Calculated properties

CuIn3Sb2Te2 in P-4m2
functional: rev-vdW-DF2
lowest optical phonon at the zone centre (negative if imaginary): -101.0 cm⁻¹

Ta2V in P4/nmm, on the lattice of Ta2Mo
functional: PET-OMat-S (machine-learned potential)
lowest optical phonon at the zone centre (negative if imaginary): 43.59 cm⁻¹

VO in P4/nmm, No. 129
functional: DFT-HSE06
lowest optical phonon at the zone centre (negative if imaginary): 28.68 cm⁻¹

ScZr2N3 in Immm, No. 71
functional: PET-MAD-S 1.6 (machine-learned potential)
lowest optical phonon at the zone centre (negative if imaginary): 172.9 cm⁻¹

Ag4Pt2GaGe in P-6m2, No. 187
functional: SevenNet-l3i5 (machine-learned potential)
lowest optical phonon at the zone centre (negative if imaginary): 47.19 cm⁻¹

LaScS2 in R-3m, No. 166
functional: DFT-PBEsol
lowest optical phonon at the zone centre (negative if imaginary): 134.1 cm⁻¹
resistivity from phonons at 300 K (in the basal plane): 17.40 μΩ cm
resistivity from phonons at 300 K (along c): 15.52 μΩ cm
electron-phonon coupling constant λ: 0.352
electrons' mean free path at 300 K: 7.677 nm

MnCd3O4 in Pmmm, No. 47
functional: DFT-r2SCAN
remark: not the ground state
lowest optical phonon at the zone centre (negative if imaginary): 90.30 cm⁻¹

layered perovskite Sr2VO4, +2.4% biaxial strain in the (100) plane, other dimensions held
functional: DFT-r2SCAN
lowest optical phonon at the zone centre (negative if imaginary): 113.6 cm⁻¹

Ti4CoPt in P4/mmm, No. 123
functional: MACE-MPA-0 (machine-learned potential)
lowest optical phonon at the zone centre (negative if imaginary): 93.60 cm⁻¹

LiFeF6 in R-3, No. 148, +1.8% shear strain between [0001] and [11-20]
functional: DFT-r2SCAN
lowest optical phonon at the zone centre (negative if imaginary): 109.7 cm⁻¹

TaPt2SSe5 in P3m1, No. 156, +1.6% biaxial strain in the (0001) plane, other dimensions held
functional: rVV10
lowest optical phonon at the zone centre (negative if imaginary): 18.71 cm⁻¹

Ag7Sn in Fm-3m, No. 225, +1.5% biaxial strain in the (111) plane, other dimensions held
functional: DFT-PBEsol
lowest optical phonon at the zone centre (negative if imaginary): 60.99 cm⁻¹

Zr2ZnN in R-3m, No. 166
functional: DFT-PBEsol
lowest optical phonon at the zone centre (negative if imaginary): 123.6 cm⁻¹

Y2IrPdC in P4/mmm, No. 123
functional: DFT-PBEsol
lowest optical phonon at the zone centre (negative if imaginary): 28.06 cm⁻¹

CoAg5 in Cmmm, No. 65
functional: DFT-PBEsol
remark: not the ground state
lowest optical phonon at the zone centre (negative if imaginary): 103.1 cm⁻¹

Sr4AsBiO in I4mm, No. 107
functional: DFT-r2SCAN
lowest optical phonon at the zone centre (negative if imaginary): 62.10 cm⁻¹
mean electronic relative permittivity: 7.352
mean lattice thermal conductivity at 300 K: 1.810 W/(m K)
lattice thermal conductivity across the c axis at 300 K: 1.981 W/(m K)
lattice thermal conductivity along the c axis at 300 K: 1.468 W/(m K)
mean lattice thermal conductivity at 300 K with a single isotope of each element: 1.814 W/(m K)

PbTe2 in I4/mcm, No. 140
functional: GFN1-xTB (tight binding)
lowest optical phonon at the zone centre (negative if imaginary): -54.53 cm⁻¹

CuAlSe2 in P42/m, No. 84, +0.75% biaxial strain in the (001) plane
functional: SOGGA
lowest optical phonon at the zone centre (negative if imaginary): 37.44 cm⁻¹

HgHf2Ti in P4/mmm
functional: HISS
lowest optical phonon at the zone centre (negative if imaginary): 74.23 cm⁻¹

ScAlIn in F-43m, No. 216
functional: DFT-PBEsol
lowest optical phonon at the zone centre (negative if imaginary): 168.2 cm⁻¹
electron-phonon coupling constant λ: 0.342
electrons' mean free path at 300 K: 5.188 nm

Cd3ZnSTe3 in R3m, No. 160, +3% biaxial strain in the (11-20) plane
functional: PET-OMat-S+D3(BJ) (machine-learned potential)
lowest optical phonon at the zone centre (negative if imaginary): 21.37 cm⁻¹

La3Co2Ge4 in C2/m, No. 12
functional: DFT-PBEsol
lowest optical phonon at the zone centre (negative if imaginary): 69.91 cm⁻¹

MgIn2GeN4 in I-42m, No. 121, on the lattice of MgIn2SnN4
functional: DFT-r2SCAN
lowest optical phonon at the zone centre (negative if imaginary): 134.7 cm⁻¹

Sc2SiTe in R-3m, No. 166, +2% biaxial strain in the (10-10) plane, other dimensions held
functional: PET-OMat-S (machine-learned potential)
lowest optical phonon at the zone centre (negative if imaginary): 115.3 cm⁻¹